{"compound": "L12 TaCo3", "space_group": "Pm-3m", "method": "GGA-PBEsol", "unit cell volume [Å³]": 46.10, "number of atoms in the cell": 4, "volume per atom [Å³]": 11.52}
{"compound": "Cd2Ga2Se5", "space_group": "P21", "method": "r²SCAN", "unit-cell volume [Å³]": 474.8, "number of atoms in the cell": 18, "volume per atom [Å³]": 26.38}
{"compound": "orthorhombic Ba3Zn2Ge2", "space_group": "Immm", "method": "r²SCAN", "unit-cell volume (14 atoms) [Å³]": 433.9}
{"compound": "tetragonal La2Pt4ZnSi3", "space_group": "P-4m2", "method": "r²SCAN", "unit cell volume [Å³]": 184.9, "number of formula units Z": 1}
{"compound": "Ca2ZnN2", "space_group": "I4/mmm", "method": "LDA", "cell volume [Å³]": 152.4, "number of formula units Z": 2}
{"compound": "tetragonal La3Zr2N5I2", "space_group": "I4/mmm", "method": "r²SCAN", "cell volume (24 atoms) [Å³]": 518.2}
{"compound": "tetragonal CdMg4S2Se3", "space_group": "I-4m2", "method": "GGA-PBEsol", "conventional cell volume [Å³]": 500.6, "number of formula units Z": 2}
{"compound": "tetragonal AlBN2", "space_group": "P-4m2", "method": "LDA", "cell volume (4 atoms) [Å³]": 31.66}
{"compound": "tetragonal Zr2Al", "space_group": "I4/mcm", "method": "GGA-PBE", "unit cell volume [Å³]": 252.3, "number of formula units Z": 4, "volume per atom [Å³]": 21.03}
{"compound": "MnNiSb6", "space_group": "C2/m", "method": "GGA-PBEsol", "volume of the conventional unit cell (Z = 4) [Å³]": 752.1}
{"compound": "orthorhombic Pd4Cu4Au3", "space_group": "Immm", "method": "r²SCAN", "unit cell volume [Å³]": 318.6, "number of atoms in the cell": 22}
{"compound": "hexagonal beryllium (Be)", "space_group": "P63/mmc", "method": "B3LYP", "volume of the conventional unit cell (2 atoms) [Å³]": 15.70}
{"compound": "ScCo2Si", "space_group": "Cmcm", "method": "r²SCAN", "conventional cell volume (16 atoms) [Å³]": 217.6}
{"compound": "monoclinic Cu2SnSeS2", "space_group": "Cc", "method": "r²SCANh", "cell volume V [Å³]": 503.2, "number of atoms in the cell": 24, "volume per atom [Å³]": 20.97}
{"compound": "hexagonal CaMg14Ta", "space_group": "P-6m2", "method": "PET-OMAD-S (machine-learned potential)", "cell volume V (16 atoms) [Å³]": 359.2}
{"compound": "tetragonal CoNi3Ge2Si2", "space_group": "P4mm", "method": "GGA-PBEsol", "unit cell volume [Å³]": 95.86, "number of formula units Z": 1}
{"compound": "zinc-blende NbN", "space_group": "F-43m", "method": "RPBE", "unit cell volume [Å³]": 109.5, "number of formula units Z": 4}
{"compound": "trigonal Ta2Nb2Cr3", "space_group": "P3m1", "method": "HISS", "unit cell volume (7 atoms) [Å³]": 105.9}
{"compound": "tetragonal LaCuN", "space_group": "P42/mmc", "method": "GGA-PBEsol", "unit cell volume [Å³]": 100.1, "number of formula units Z": 2}
{"compound": "cubic LiCaPdSb", "space_group": "F-43m", "method": "r²SCAN+rVV10", "unit cell volume [Å³]": 304.3, "number of formula units Z": 4}
{"compound": "monoclinic CsRb2YBr6", "space_group": "Pc", "method": "r²SCAN+rVV10", "unit-cell volume (20 atoms) [Å³]": 783.6}
{"compound": "cubic ScNiZnAl", "space_group": "F-43m", "method": "HSE12", "unit cell volume [Å³]": 236.6, "number of atoms in the cell": 16, "volume per atom [Å³]": 14.79}
{"compound": "KLiSeO4", "space_group": "Cc", "method": "r²SCAN", "unit cell volume (28 atoms) [Å³]": 423.1}
{"compound": "orthorhombic LaCoGe2", "space_group": "Cmmm", "method": "r²SCAN", "unit cell volume (16 atoms) [Å³]": 310.7}
{"compound": "hexagonal Rb4CuSbBr3", "space_group": "P-6m2", "method": "RPBE", "volume of the unit cell [Å³]": 451.0, "number of atoms in the cell": 9}
{"compound": "tetragonal zirconium silicon selenide (ZrSiSe)", "space_group": "P4/nmm", "method": "PET-OMAD-S (machine-learned potential)", "unit cell volume [Å³]": 107.7, "number of formula units Z": 2}
{"compound": "Ta2Ru4NiIr", "space_group": "P4/mmm", "method": "SevenNet-0 (machine-learned potential)", "conventional cell volume [Å³]": 116.5, "number of atoms in the cell": 8, "volume per atom [Å³]": 14.57}
{"compound": "orthorhombic Be2W3P4N12", "space_group": "Cmcm", "method": "r²SCAN+rVV10", "volume of the conventional unit cell [Å³]": 814.0, "number of atoms in the cell": 84}
{"compound": "Y2PdMn3Al4", "space_group": "P-4m2", "method": "PET-OMat-S (machine-learned potential)", "remark": "doubtful: it relaxed to a cell whose proportions differ from the given one's by over 8%", "unit cell volume (10 atoms) [Å³]": 181.5}
{"compound": "tetragonal Pd2InCu3", "space_group": "P4/mmm", "method": "BEEF-vdW", "volume of the conventional unit cell (Z = 1) [Å³]": 91.20}
{"compound": "CuCoO2", "space_group": "I213", "method": "r²SCAN+U", "unit cell volume (48 atoms) [Å³]": 783.4, "volume per atom [Å³]": 16.32}
{"compound": "orthorhombic AgCuAl", "space_group": "Ama2", "method": "r²SCAN+SOC", "conventional cell volume [Å³]": 172.4, "number of formula units Z": 4}